Compound  Symmetry  System  Method  Remark  Result
NiAs-type MgTe  P63/mmc  -3% biaxial strain in the (11-20) plane  r2SCAN  -  lowest optical phonon at the zone centre (negative if imaginary) 99.76 cm⁻¹; mean electronic relative permittivity 7.645; long-wavelength refractive index (mean over directions) 2.765
Y$_{5}$B  R$\bar{3}$m  -  PET-OMat-S (machine-learned potential)  -  lowest optical phonon at the zone centre (negative if imaginary) 30.80 cm⁻¹
LaVO4  Pban  -  PET-OMAD-S (machine-learned potential)  -  lowest optical phonon at the zone centre (negative if imaginary) 81.13 cm⁻¹
Pd$_{2}$Ti  I4/mmm  -3% uniaxial deformation along [001], cell otherwise fixed  PET-MAD-S 1.6 (machine-learned potential)  -  lowest optical phonon at the zone centre (negative if imaginary) 151.4 cm⁻¹
Mg$_{4}$O$_{3}$S  I$\bar{4}$2m  external pressure of 12 GPa  PBEsol  -  lowest optical phonon at the zone centre (negative if imaginary) 220.7 cm⁻¹; mean electronic relative permittivity 3.822; long-wavelength refractive index (mean over directions) 1.955; birefringence (extraordinary less ordinary index) 0.063
CuScSrTe$_{3}$  P2$_{1}$/m  -  r2SCAN  -  lowest optical phonon at the zone centre (negative if imaginary) 38.41 cm⁻¹; mean lattice thermal conductivity at 300 K 1.442 W/(m K); mean lattice thermal conductivity at 300 K with a single isotope of each element 1.449 W/(m K)
W$_{5}$Nb$_{2}$  R$\bar{3}$m  -  PET-OMAD-S (machine-learned potential)  -  lowest optical phonon at the zone centre (negative if imaginary) 125.1 cm⁻¹
SnTiZrS$_{6}$  P3m1  uniaxial strain ε = -2% along [11$\bar{2}$0]  rVV10  -  lowest optical phonon at the zone centre (negative if imaginary) -57.59 cm⁻¹
Na4OBrI  I4mm  -  MACE-MPA-0 (machine-learned potential)  -  lowest optical phonon at the zone centre (negative if imaginary) 54.87 cm⁻¹
TiZr$_{2}$Mg  P4/mmm  -  PBEsol  -  lowest optical phonon at the zone centre (negative if imaginary) 111.1 cm⁻¹; resistivity from phonons at 300 K (in the basal plane) 35.94 μΩ cm; resistivity from phonons at 300 K (along c) 54.66 μΩ cm; electron-phonon coupling constant λ 0.563; electrons' mean free path at 300 K 3.779 nm
Cd4SSe2Te  Amm2  -  Stillinger-Weber (force field)  -  lowest optical phonon at the zone centre (negative if imaginary) 67.51 cm⁻¹
chalcopyrite CuBSe2  I-42d  +1.5% biaxial strain in the (001) plane  r2SCAN  -  lowest optical phonon at the zone centre (negative if imaginary) 74.76 cm⁻¹; mean electronic relative permittivity 8.791; long-wavelength refractive index (mean over directions) 2.965
SrCaO4  C2  -  PET-MAD-S 1.6 (machine-learned potential)  -  lowest optical phonon at the zone centre (negative if imaginary) 131.5 cm⁻¹; mean lattice thermal conductivity at 300 K 5.671 W/(m K); mean lattice thermal conductivity at 300 K with a single isotope of each element 5.692 W/(m K)
SnB$_{2}$O$_{3}$H$_{2}$  P31m  -  rVV10  -  lowest optical phonon at the zone centre (negative if imaginary) 130.5 cm⁻¹
GaCo$_{4}$Ti  F$\bar{4}$3m  -  r2SCAN  doubtful  lowest optical phonon at the zone centre (negative if imaginary) 118.3 cm⁻¹
CdCs$_{2}$Cl$_{2}$Br$_{2}$  I4/mmm  -  r2SCAN+D3(BJ)  -  lowest optical phonon at the zone centre (negative if imaginary) 40.59 cm⁻¹; mean electronic relative permittivity 2.946; long-wavelength refractive index (mean over directions) 1.716; birefringence (extraordinary less ordinary index) 0.005